According to PBEsol, MgCdHg2Te4 (I-42m) (remark: doubtful: the gap is so narrow that the bands may be inverted) has an electron effective mass of 0.03 m_e.
According to r2SCAN, tetragonal TiNbMnFe (P4mm, No. 99) has an interband ε2 (3 eV) of 28 and an interband ε2 (5 eV) of 14.
According to TM, a (1 1 0)-oriented surface of cubic BaMg₃ (Fm-3m, No. 225) (5.5 Å thick) (remark: doubtful) has a density of states within about 0.2 eV of the Fermi level of 0.962 states/eV per atom.
According to r2SCAN, GeSiTeSe3 (P1) has a magnetic moment of 0.0 μB/atom.
At the PBEsol level, In3GaN4 (P-4m2) shows a lowest optical phonon at the zone centre (negative if imaginary) of 91.09 cm⁻¹, a mean lattice thermal conductivity at 300 K of 64.59 W/(m K), a lattice thermal conductivity across the c axis at 300 K of 69.56 W/(m K), a lattice thermal conductivity along the c axis at 300 K of 54.67 W/(m K) and a mean lattice thermal conductivity at 300 K with a single isotope of each element of 66.12 W/(m K).
At the r²SCAN+rVV10 level, rhombohedral CaBi₂Te₄ (R-3m, No. 166) shows a density of 6.67 g/cm³, an energy above competing phases of 23 meV/atom and a cohesive energy of 3.19 eV/atom.
At the HSE06 level, a neutral Zr interstitial in ScZr4 (C2/m) (30-atom cell) shows a density of states within about 0.4 eV of the Fermi level of 1.007 states/eV per atom.
According to PBEsol+D3(BJ), cubic PbZn₃S₄ (P-43m, No. 215) has an electron effective mass of 0.33 m_e.
At the r2SCAN level, tetragonal Y₃Rh₂Pd (P4/mmm, No. 123) shows an interband ε2 (0.5 eV) of 73, an interband ε2 (0.75 eV) of 39, an interband ε2 (1 eV) of 26, an interband ε2 (1.25 eV) of 18, an interband ε2 (1.5 eV) of 14 and an interband ε2 (2 eV) of 9.0.
According to r2SCAN, Al5P4As (I-4m2) (at 2 GPa) (remark: without LO-TO splitting) has a highest zone-center phonon of 490 cm-1.
According to r2SCAN, YbNiIn4 (Cmcm) has an electrons per atom (filled shells, In 5s) of 1.0, a band centre from the Fermi level (filled shells, In 5s) of -5.70 eV, an electrons per atom (filled shells, In 5p) of 2.0 and a band centre from the Fermi level (filled shells, In 5p) of -3.25 eV.
According to r²SCAN+rVV10, orthorhombic BaIn₂Te₄ (Cccm, No. 66) has a rms displacement along one axis at 298 K (Ba) of 0.134 Å, a rms displacement along one axis at 298 K (In) of 0.132 Å and a rms displacement along one axis at 298 K (Te) of 0.129 Å.
According to HSE06 + spin-orbit coupling, D022 NbAl₃ has a undoped conductivity over relaxation time (300 K) of 51 ×10¹⁸ per Ω m s, a undoped conductivity over relaxation time (600 K) of 54 ×10¹⁸ per Ω m s and a undoped conductivity over relaxation time (900 K) of 57 ×10¹⁸ per Ω m s.
According to PBEsol, trigonal CdMg₇S₅Se₃ (P3m1, No. 156) has a hole mass (harmonic mean over directions) of 0.721 m_e.
At the r²SCAN+rVV10 level, a (1 1 -1)-oriented surface of monoclinic InV₃O₉ (C2/m, No. 12) shows a surface energy of 0.9 J/m2.
At the r²SCAN+rVV10 level, monoclinic La₄NiSe₃ (P2/c, No. 13) shows a formation energy of -1.7 eV/atom.
According to r2SCAN, a Hf–Ge defect pair (HfIn–GeIn) in bixbyite In₂O₃ (Ia-3, No. 206) has a binding energy (positive if they attract) (Ge_In(+1) + Hf_In(+1) → Ge_In–Hf_In(+2)) of -0.31 eV.
According to HSE06, hexagonal CsCr₃S₃ (P6₃/m, No. 176) has a calculated least direct gap of 1.87 eV.
At the PET-OMat-S (machine-learned potential) level, orthorhombic PdSn₃ (Cmce, No. 64) (+3% (100) biaxial strain) shows an energy relative to the unstrained cell of 13.75 meV/atom and a mean in-plane stress, positive in tension of 2.749 GPa.
According to r2SCAN, RbPdAlF6 (Pnma) has a nearest neighbours (Al–F) of 1.80 Å, a nearest neighbours (Pd–F) of 2.12 Å and a nearest neighbours (Rb–F) of 2.79 Å.
At the PBEsol level, Hg3AsCl2Br (Pm) (remark: doubtful) shows a volume of 30 Å³/atom.
According to r2SCAN, orthorhombic Rh₃PdSi₂ (Pmc2₁, No. 26) has a mean Bader charge (Rh) of -0.61 e, a mean Bader charge (Pd) of -0.23 e and a mean Bader charge (Si) of 1.03 e.
According to r2SCAN, Mg4Pd5Bi (P4/mmm) has an interband ε2 (3 eV) of 8.0 and an interband ε2 (5 eV) of 5.8.
At the r2SCAN level, tetragonal Zr₂Pt₄AlSi₃ (P-4m2, No. 115) shows an interband ε2 (0.5 eV) of 45, an interband ε2 (0.75 eV) of 34, an interband ε2 (1 eV) of 27, an interband ε2 (1.25 eV) of 25, an interband ε2 (1.5 eV) of 23 and an interband ε2 (2 eV) of 20.
According to MACE-MPA-0+D3(BJ) (machine-learned potential), tetragonal HfS (I4₁md, No. 109) (-1% (001) biaxial strain) (remark: without LO-TO splitting) has a highest zone-center phonon of 296 cm-1.
According to BEEF-vdW, monoclinic Co₂Pd₈Ga (C2/m, No. 12) (remark: doubtful: it includes the strain energy of another functional's geometry) has a formation energy of -0.1 eV/atom.
At the r2SCAN level, tetragonal Y₂Sc₂Ge₂N (I4/mmm, No. 139) shows a magnetisation of 0.070 T and a spin polarisation at Fermi level of 64 %.
At the r²SCAN+rVV10 level, rhombohedral CrHf₃Se₈ (R-3m, No. 166) shows a formation energy of -1.3 eV/atom.
At the r2SCAN level, B and Ge on each other's sites in V5Ge3B (P63/mcm) (charge: 0) shows an energy to exchange two nearby atoms of 2.99 eV.
According to r2SCAN, Rh6CuGa5 (Cmmm) has an electrons per atom (filled shells, Ga 4p) of 2.1 and a band centre from the Fermi level (filled shells, Ga 4p) of -4.47 eV.
At the r2SCAN level, monoclinic Hf₂Pd₂Ga₃ (C2/m, No. 12) shows a mean Bader basin volume (Hf) of 14.9 Å³, a mean Bader basin volume (Pd) of 19.3 Å³ and a mean Bader basin volume (Ga) of 16.1 Å³.
According to r²SCAN+U, honeycomb layered Na₃Co₂SbO₆ (evaluated at temperature T = 300 K) has a lattice thermal conductivity of 7.4 W/(m K), an isotopically pure lattice thermal conductivity of 7.4 W/(m K), a lattice thermal conductivity in 100 nm grains of 5.2 W/(m K), a lattice thermal diffusivity of 2.4 mm²/s, an isochoric heat capacity of 3.02 MJ/(m³ K) and a heat capacity weighted anharmonic linewidth percent of frequency of 1.9.